Calculations on InS₂Sc (R3m) with r²SCAN (remark: has imaginary modes) yield a minimum phonon frequency (negative if imaginary) of -38 1/cm, a highest phonon frequency ω_max of 369 1/cm and a maximum ωLO(Γ) of 369 1/cm.
Calculations on Ge₄STe₃ (P2/c) with r2SCAN+rVV10 yield a formation enthalpy of -0.05 eV per atom.